[SevenNet-0 (machine-learned potential)] orthorhombic GaTaO₄ (space group Cmc2₁, orthorhombic): unit cell volume = 311.6 Å³, number of atoms in the cell = 24
[r2SCANh] monoclinic Mg₃ZnS₄ (space group P2/m, monoclinic): unit cell volume = 289.8 Å³, number of formula units Z = 2
[r2SCAN+rVV10] MoHg2P2S2 (space group P-3m1): volume of the unit cell = 290.5 Å³, number of formula units Z = 2
[rSCAN] cubic CaLi₂In (space group Fm3̄m, cubic): unit cell volume = 353.0 Å³, number of atoms in the cell = 16
[PET-OMat-S (machine-learned potential)] orthorhombic PtAu₃ (space group Pmmm, orthorhombic): unit cell volume = 69.13 Å³, number of atoms in the cell = 4, volume per atom = 17.28 Å³
[DFT-r2SCAN] cubic Fr₂EuAgF₆ (space group Fm3̄m, cubic): volume of the unit cell = 817.6 Å³, number of atoms in the cell = 40, volume per atom = 20.44 Å³
[DFT-PBEsol] rhombohedral Cd₅S₃SeTe (space group R3m, rhombohedral): conventional cell volume (hexagonal axes) = 816.3 Å³, number of atoms in the cell = 30, volume per atom = 27.21 Å³
[r2SCAN+rVV10] tetragonal KSrSb (space group P4/nmm, tetragonal): cell volume V = 259.5 Å³, number of atoms in the cell = 6